First-principles data

Crystal & Symmetry & Theory & Remark & Result \\
\hline
KBiTi2O6 & Amm2 & r2SCAN+rVV10 & - & net moment 0.00 μB per formula unit \\
tantalum oxide dichloride & C2/m & HSE06 hybrid DFT & - & magnetic moment 0.00 μB/formula unit \\
NdCdIn₂ & P4/mmm & r2SCAN meta-GGA & 4f moments left out & total magnetic moment 0.00 μB per formula unit \\
Ca₂Au₂Pb & P4/mbm & r2SCAN meta-GGA & - & magnetic moment per formula unit 0.00 μB \\
Rb₂Sn₂S₃ & I2₁3 & r2SCAN+rVV10 & - & net magnetic moment per formula unit 0.00 μB \\
EuNiGa & Pnma & r2SCAN meta-GGA & - & net moment 0.00 μB/formula unit \\
ScZr₃Ti₂ & P6̄2m & r2SCAN meta-GGA & - & net magnetic moment 0.00 μB per formula unit \\
L10 CoFe & P4/mmm & PBEsol+SOC & - & magnetic moment 0.38 μB per formula unit \\
TiRu₃O₈ & Immm & r2SCAN meta-GGA & the magnetic order is undecided & total magnetic moment 0.00 μB per formula unit \\
NiPCl₈ & F4̄3m & r2SCAN+rVV10 & - & magnetic moment per formula unit 0.00 μB \\
AgMnS₂ & P6₃/mmc & WC & other calculations of this phase find no net moment & net moment 2.05 μB per formula unit \\
TlCuSe₂ & I4̄2d & r2SCAN meta-GGA & - & net moment 0.00 μB/formula unit \\
YCo₂B₅C & Imm2 & DFT (PBE) & - & net moment per formula unit 0.00 μB \\
Ra2CaPaO6 & C2/m & r2SCAN meta-GGA & - & magnetic moment 1.0 μB per formula unit \\
Ba3Ir & P63/mcm & r2SCAN+rVV10 & - & total spin moment 0.26 μB/formula unit \\
Ti₂Ni₃Sn₂ & P4̄m2 & DFT (PBE) & - & net magnetic moment 0.00 μB/formula unit \\
SrZrF₅ & C2/c & r2SCAN meta-GGA & - & magnetic moment 0.00 μB/formula unit \\
La₂ZnSnBi₃ & P4̄m2 & r2SCAN+rVV10 & - & magnetic moment 0.00 μB/formula unit \\
TlPb3Se4 & Cmmm & r2SCAN+rVV10 & - & magnetic moment 0.00 μB/formula unit \\
Na2SrCoV2O8 & P21/c & r2SCAN+U & - & total spin moment 3.00 μB per formula unit \\
SrLu2O4 & Pnma & HSE06 hybrid DFT & - & net magnetic moment 0.00 μB per formula unit \\
MgTiFe4 & F-43m & r2SCAN meta-GGA & doubtful & net magnetic moment per formula unit 7.53 μB \\
Na₃Al₃(BO₃)₄ & I4̄3d & r2SCAN meta-GGA & - & net magnetic moment 0.00 μB per formula unit \\
CsNa₄Ag₃F₁₂ & Im3̄ & r2SCAN meta-GGA & - & net moment 2.0 μB/formula unit \\